First-principles data

compound	space group	functional	result
IrNSr2	P4/mmm	r2SCAN+rVV10	conventional cell volume (4 atoms) 107.7 Å³
O5SiZn2	Imm2	r2SCAN+rVV10	volume of the unit cell (Z = 4) 430.1 Å³
Al7Ge13Si4Te8	P3m1	optB86b-vdW	volume of the conventional unit cell 887.7 Å³; number of formula units Z 1
C6H6N2O2	Pna21	rVV10	volume of the conventional unit cell (Z = 4) 584.2 Å³